| Compound | Symmetry | Case | Method | Remark | Result |
|---|---|---|---|---|---|
| Li2PbGeS4 | I-42m | - | r²SCAN+D4 | - | calculated minimum direct band gap 2.70 eV |
| Na6Ge2S7 | C2/c | - | HSE06 | - | calculated minimum direct band gap 3.67 eV; calculated SOC-corrected band gap 3.67 eV |
| NaSmP₂S₆ | P2₁/c | r²SCAN-relaxed geometry | HISS | 4f levels left out | calculated minimum direct band gap 4.37 eV |
| NiMoF6 | R-3 | - | HSE06 | - | calculated minimum direct band gap 2.33 eV |
| ZnScGaS₄ | I4̄ | - | r²SCAN | - | calculated minimum direct band gap 2.35 eV |
| FrAuBr3 | I4/mmm | - | r²SCAN+rVV10 | - | calculated minimum direct band gap 0.55 eV; calculated SOC-corrected band gap 0.49 eV; calculated smallest direct gap including spin–orbit coupling (SOC) 0.53 eV |
| K₃Y₂SbTe₆ | C2/m | - | HSE06 | - | calculated minimum direct band gap 2.57 eV; calculated SOC-corrected band gap 2.31 eV; calculated smallest direct gap including spin–orbit coupling (SOC) 2.38 eV |
| α-CoI2 | P-3m1 | - | GW (G₀W₀@r²SCAN) | - | calculated minimum direct band gap 2.20 eV; calculated SOC-corrected band gap 2.20 eV; quasi-particle pole strength at the valence band top 0.65; quasiparticle residue at the bottom of the conduction band 0.60 |
| Rb₂MgSnF₆ | Fm3̄m | - | HSE06 | - | calculated minimum direct band gap 5.60 eV; calculated SOC-corrected band gap 5.39 eV; calculated smallest direct gap including spin–orbit coupling (SOC) 5.54 eV |
| BaMg2P2 | I4/mmm | - | HSE06 | - | calculated minimum direct band gap 1.94 eV; calculated SOC-corrected band gap 1.31 eV |
| Ba₂FePtO₆ | R3̄m | - | HSE06 | - | calculated minimum direct band gap 0.36 eV |
| CaMnSiO₄ | Cmcm | - | HSE06 | - | calculated minimum direct band gap 4.79 eV |
| Sr2AuScO4 | Pbcn | - | r²SCAN | - | calculated minimum direct band gap 2.17 eV |
| Fe₂V₃P₆O₂₄Te | P1 | - | HSE06 | - | calculated minimum direct band gap 1.81 eV; calculated SOC-corrected band gap 1.80 eV |
| Tl₂NbBr₆ | P2₁/c | - | HSE06 | - | calculated minimum direct band gap 1.36 eV |
| NaTcO(AsO₄) | Pnma | - | HSE06 | - | calculated minimum direct band gap 2.92 eV |